Computed values

FeRhPtZn (space group F-43m) / r2SCAN / volume 13.7 Å³ per atom